First-principles data

| formula | symmetry | system | theory | MLIP ratio of the top to the bottom of the first phonon gap (1 if gapless) | zero-point vibrational energy (ZPVE) from a machine-learning interatomic potential [meV/atom] | vibrational entropy at 298 K from a machine-learning potential [J/(mol K)] | Mo phonon band center (MLIP) [cm-1] | √⟨u²⟩ per Cartesian direction for Mo at T = 298 K (machine-learned force field) [Å] |
|---|---|---|---|---|---|---|---|---|
| MoIn24As7Te24 | Cm, No. 8 | element: Mo | a learned potential, harmonic, on a structure that the potential relaxed and DFT didn't | 1.03 | 21.8 | 2481 | 181 | 0.093 |